Simulation summary

YPdZnSi₂ (I4̄m2) by r²SCAN -> ε″ (interband, 3 eV) 17, ε″ (interband, 5 eV) 9.2
LaCuAl₃ (I4̄m2) by r²SCAN -> ε″ (interband, 0.5 eV) 31, ε″ (interband, 0.75 eV) 25, ε″ (interband, 1 eV) 26, ε″ (interband, 1.25 eV) 28, ε″ (interband, 1.5 eV) 27, ε″ (interband, 2 eV) 24
LaCuGa (P6̄m2) by r²SCAN -> ε″ (interband, 3 eV) 9.4, ε″ (interband, 5 eV) 8.9
La₂Au (C2/m) by r²SCAN -> ε″ (interband, 3 eV) 5.9, ε″ (interband, 5 eV) 5.4
Pd2PtAl2 (Cmc21) by r²SCAN -> ε″ (interband, 3 eV) 10, ε″ (interband, 5 eV) 6.0
Ba₂PdCuSn₄ (Amm2) by r²SCAN -> ε″ (interband, 0.5 eV) 57, ε″ (interband, 0.75 eV) 30, ε″ (interband, 1 eV) 21, ε″ (interband, 1.25 eV) 16, ε″ (interband, 1.5 eV) 14, ε″ (interband, 2 eV) 13
ZrTi₃Se₈ (R3̄m) by r2SCAN+rVV10 -> ε″ (interband, 0.5 eV) 2.4, ε″ (interband, 0.75 eV) 9.0, ε″ (interband, 1 eV) 9.2, ε″ (interband, 1.25 eV) 10, ε″ (interband, 1.5 eV) 24, ε″ (interband, 2 eV) 8.6
TiNb₂Al₂ (P4/mbm) by r²SCAN -> ε″ (interband, 3 eV) 15, ε″ (interband, 5 eV) 9.6
Ca₂Ru₂BP₂ (C2/m) by r²SCAN -> ε″ (interband, 3 eV) 9.5, ε″ (interband, 5 eV) 7.2
TaPt₆Ag (P4/mmm) by r²SCAN -> ε″ (interband, 3 eV) 19, ε″ (interband, 5 eV) 7.2
Sr4Zn3Sb8 (I-42m) by r2SCAN+rVV10 -> ε″ (interband, 3 eV) 10, ε″ (interband, 5 eV) 8.5
AcPd₄Cd (F4̄3m) by r²SCAN -> ε″ (interband, 0.5 eV) 20, ε″ (interband, 0.75 eV) 20, ε″ (interband, 1 eV) 37, ε″ (interband, 1.25 eV) 39, ε″ (interband, 1.5 eV) 25, ε″ (interband, 2 eV) 28
RuB (Immm) by r²SCAN -> ε″ (interband, 0.5 eV) 30, ε″ (interband, 0.75 eV) 18, ε″ (interband, 1 eV) 12, ε″ (interband, 1.25 eV) 9.2, ε″ (interband, 1.5 eV) 8.0, ε″ (interband, 2 eV) 7.2
Sr₄LaSe₅ (I4/mmm) by r2SCAN+rVV10 -> ε″ (interband, 0.5 eV) 0.16, ε″ (interband, 0.75 eV) 11, ε″ (interband, 1 eV) 2.2, ε″ (interband, 1.25 eV) 0.91, ε″ (interband, 1.5 eV) 1.8, ε″ (interband, 2 eV) 0.46
Ba₂Ag₃InAl₄ (P4̄m2) by r²SCAN -> ε″ (interband, 0.5 eV) 82, ε″ (interband, 0.75 eV) 43, ε″ (interband, 1 eV) 27, ε″ (interband, 1.25 eV) 20, ε″ (interband, 1.5 eV) 21, ε″ (interband, 2 eV) 15
Cu₉Au₂Zn (P4/mmm) by r²SCAN -> ε″ (interband, 0.5 eV) 69, ε″ (interband, 0.75 eV) 24, ε″ (interband, 1 eV) 9.3, ε″ (interband, 1.25 eV) 4.5, ε″ (interband, 1.5 eV) 2.5, ε″ (interband, 2 eV) 5.8